Formula & Symmetry & Method & Result \\
\hline
ordered Sr$_{2}$Sb$_{0.25}$As$_{0.75}$ & Amm2 & r2SCAN & largest normal-mode wavenumber at the simulation cell's Brillouin-zone center 168.0 cm^-1; mixing energy relative to Sr$_{2}$Sb and Sr$_{2}$As in the I4/mmm structure 9.026 meV per atom \\
AuCNS & Pnnm & HSE06 & largest normal-mode wavenumber at the simulation cell's Brillouin-zone center 2264 cm^-1 \\
GeTeI & P$\bar{1}$ & PET-MAD-S 1.6+D3(BJ) (machine-learned potential) & largest normal-mode wavenumber at the simulation cell's Brillouin-zone center 273.6 cm^-1 \\
PbGeO$_{4}$ & P2$_{1}$/c & LDA & largest normal-mode wavenumber at the simulation cell's Brillouin-zone center 726.8 cm^-1 \\
ordered Ta$_{0.5}$Nb$_{0.5}$OI$_{2}$ & Cm & HSE06+D3 & largest normal-mode wavenumber at the simulation cell's Brillouin-zone center 398.4 cm^-1 \\
Rb2Na2Cd2TeSe3 & Pm & SevenNet-0 (machine-learned potential) & largest normal-mode wavenumber at the simulation cell's Brillouin-zone center 179.5 cm^-1; mixing energy relative to RbNaCdTe$_{2}$ and RbNaCdSe$_{2}$ in the P2/m structure 2.703 meV per atom \\